crystal & space group & functional & remark & result \\
\hline
tetragonal GeSb$_2$S$_4$ & I$\bar{4}$m2 & r2SCAN & - & cell volume V (14 atoms) 321.7 Å³ \\
monoclinic Ag$_3$Al$_5$ & Cm & r2SCAN & - & unit cell volume 261.4 Å³; number of atoms in the cell 16 \\
SrPuO2(SeO3)2 & P-1 & r2SCAN+U & - & conventional cell volume (24 atoms) 399.4 Å³; volume per atom 16.64 Å³ \\
rhombohedral RbZnCdBO$_3$Cl$_2$ & R3 & LDA & - & cell volume (hexagonal axes, Z = 3) 587.8 Å³ \\
triclinic BiSBr & P$\bar{1}$ & rVV10 & - & volume of the conventional unit cell (6 atoms) 172.5 Å³ \\
hexagonal TaMoMn$_3$Si & P6$_3$mc & r2SCAN & - & unit cell volume (12 atoms) 157.6 Å³ \\
tetragonal Ni$_4$Pt$_5$Cu & P4/mmm & EAM (force field) & - & volume of the conventional unit cell 126.4 Å³; number of atoms in the cell 10 \\
β-HgS & F$\bar{4}$3m & r2SCAN & - & conventional cell volume (8 atoms) 209.4 Å³ \\
triclinic Fe$_3$Ga$_4$Si & P$\bar{1}$ & r2SCAN & - & unit-cell volume (16 atoms) 216.6 Å³ \\
EuAg3Ga & I4mm & PBEsol+U & - & cell volume 211.3 Å³; number of atoms in the cell 10 \\
Sc4Mo12N21 & Cm & PBEsol & - & unit cell volume 751.1 Å³; number of formula units Z 2 \\
Fe8Co2AlSn & I4/mmm & r2SCAN & - & unit cell volume 299.2 Å³; number of formula units Z 2; volume per atom 12.47 Å³ \\
tetragonal SiGe & I$\bar{4}$m2 & PBEsol+SOC & - & unit cell volume 66.56 Å³; number of formula units Z 2 \\
CsK2Na & P4/mmm & MACE-MPA-0 (machine-learned potential) & - & cell volume 295.2 Å³; number of formula units Z 1; volume per atom 73.81 Å³ \\
tetragonal Na$_4$HgIn$_3$ & P$\bar{4}$m2 & r2SCAN & - & cell volume (Z = 1) 191.2 Å³; volume per atom 23.90 Å³ \\
monoclinic Ba$_2$CaSnSe$_2$S$_2$ & P2/m & PET-MAD-S 1.6 (machine-learned potential) & - & unit cell volume 239.5 Å³; number of formula units Z 1 \\
orthorhombic Hf$_2$O & Pnnm & r2SCAN & - & volume of the conventional unit cell 90.96 Å³; number of atoms in the cell 6; volume per atom 15.16 Å³ \\
rhombohedral SnSb$_2$Te$_4$ & R$\bar{3}$m & r2SCAN+rVV10 & - & cell volume (hexagonal axes, 21 atoms) 684.7 Å³ \\
orthorhombic ScZr$_4$Ga & Cmmm & PBEsol & - & unit-cell volume 249.8 Å³; number of formula units Z 2 \\
Ta3Zr5 & P4/mmm & AM05 & - & cell volume V 161.7 Å³; number of formula units Z 1 \\
tetragonal K$_2$AlTlTe$_4$ & I$\bar{4}$2m & r2SCAN+D3(BJ) & - & unit cell volume (Z = 2) 531.6 Å³ \\
tetragonal Pd$_2$Au$_2$Sn & I4/mmm & PBEsol & - & cell volume (Z = 2) 166.7 Å³ \\
orthorhombic FeNiB$_2$ & Amm2 & PBE & doubtful & unit cell volume 64.38 Å³; number of formula units Z 2; volume per atom 8.047 Å³ \\
rhombohedral ZrGe$_5$N$_8$ & R$\bar{3}$m & rev-vdW-DF2 & - & cell volume V (hexagonal axes, Z = 3) 466.6 Å³; volume per atom 11.11 Å³ \\
cubic LiSr$_4$B$_3$P$_6$ & Im$\bar{3}$m & r2SCAN & - & conventional cell volume 698.0 Å³; number of formula units Z 2 \\
orthorhombic Sn$_4$C$_2$AsSe & Amm2 & r2SCAN & - & cell volume V 300.4 Å³; number of formula units Z 2; volume per atom 18.77 Å³ \\
Te2SiO6 & P21/c & SevenNet-l3i5 (machine-learned potential) & - & volume of the conventional unit cell (18 atoms) 261.8 Å³; volume per atom 14.54 Å³ \\
trigonal WSi$_5$C$_6$ & P3m1 & AM05 & - & unit-cell volume (12 atoms) 128.6 Å³ \\
CrPTeS3 & C2/m & r2SCAN+rVV10 & - & unit-cell volume (24 atoms) 559.0 Å³ \\
trigonal CaI$_2$ & P$\bar{3}$m1 & PBE0 & - & unit cell volume 137.3 Å³; number of formula units Z 1 \\
trigonal Rb$_4$V$_2$O$_7$ & P$\bar{3}$m1 & r2SCAN & - & volume of the conventional unit cell 254.5 Å³; number of atoms in the cell 13 \\
monoclinic RuNiSi$_2$ & P2$_1$ & r2SCAN & - & unit cell volume (8 atoms) 96.13 Å³; volume per atom 12.02 Å³ \\